Computed values

We ran r2SCAN meta-GGA on La$_{3}$WO$_{6}$(BO$_{3}$) [P6$_{3}$] and found that its SOC-corrected cohesive energy is 6.95 eV atom⁻¹.

When PtC$_{8}$H$_{12}$S$_{4}$ [P$\bar{1}$] is calculated with r²SCAN+rVV10, the SOC-corrected cohesive energy is 4.42 eV atom⁻¹.

We ran r2SCAN meta-GGA on LiMnIrO$_{6}$ [C2] and found that its SOC-corrected cohesive energy is 4.42 eV atom⁻¹.

We ran r2SCAN meta-GGA on K2Li3IrO6 [C2/m] and found that its SOC-corrected cohesive energy is 3.97 eV atom⁻¹.

We ran r²SCAN+rVV10 on CaF8H2Pt [C2/m] and found that its SOC-corrected cohesive energy is 3.88 eV atom⁻¹.

When LaZrTa$_{3}$O$_{11}$ [C2] is calculated with r2SCAN meta-GGA, the SOC-corrected cohesive energy is 7.34 eV atom⁻¹.

We ran r2SCAN meta-GGA on CaHfO$_{3}$ [R$\bar{3}$] and found that its SOC-corrected cohesive energy is 6.95 eV atom⁻¹.